Simulation summary

Task: estimate the r²SCAN+U result for GaCuLaCaO5 [Cm].
Answer: energy above hull 40 meV/atom and density 5.54 g/cm³

Q: What does RPBE give for the WTi2C3 (01-12) surface [P-3m1]?
A: The adsorption energy of N by RPBE is 0.23 eV.

Q: What does r²SCAN, intrinsic part, bands filled at 300 K give for ScSbTe [P4/nmm]?
A: The spin Hall conductivity in r2SCAN is -115 ħ/e S/cm.

Q: What does r2SCAN give for In6Ag3Ba2 [P-62m]?
A: The width of hyperbolic range is 0.00 eV and the mean interband ε2 from 800 to 2500 nm is 48.